First-principles data

- tetragonal La₂AsTe in P4/mmm, using the La₂AsSe cell parameters: HISS (remark: without LO-TO splitting) highest Γ-point phonon frequency 208 cm^-1
- Sc6Ni2Ru3 in Immm: SOGGA average DOS within approximately ±0.4 eV of the Fermi level 0.537 states/eV per atom
- tetragonal ordered Hg₀.₅Zn₀.₅PbBi₂ in I4̄, using the HgZnSn₂Bi₄ cell parameters: r²SCAN ⟨d_NN⟩ 2.787 Å, mean distance d_avg of the 4 nearest atoms from the Pb site 2.984 Å
- K2Se5 in P212121: HSE calculated minimum direct band gap 1.63 eV, calculated band gap with SOC 1.56 eV